At the Boltzmann equation in the hybrid HSE06 level, CsRbGa2TaO5(AsO4) (space group #6) shows a κ_C/(κ_P + κ_C) at room temperature (phonon BTE, HSE06) of 53.40 %, a κ_L anisotropy (max/min) at room temperature from the HSE06 phonon BTE of 1.31, a min. principal κ_L (300 K, BTE, HSE06) of 0.75 W/m·K, an average phonon linewidth as a percentage of frequency at room temperature from a BTE calculation at the HSE06 level of 6.83 % and a directionally averaged HSE06 κ_L at room temperature of 0.83 W/m·K.

Experiment gives MgSiN2 (Pna21) a thermal conductivity of 21.9 W/(m K) (ceramic). At the Boltzmann equation in the hybrid HSE06 level, orthorhombic MgSiN2 (space group Pna21) shows a κ_C/(κ_P + κ_C) at room temperature (phonon BTE, HSE06) of 0.54 %, a κ_L anisotropy (max/min) at room temperature from the HSE06 phonon BTE of 1.14, a min. principal κ_L (300 K, BTE, HSE06) of 53.47 W/m·K, an average phonon linewidth as a percentage of frequency at room temperature from a BTE calculation at the HSE06 level of 0.42 % and a directionally averaged HSE06 κ_L at room temperature of 58.3 W/m·K.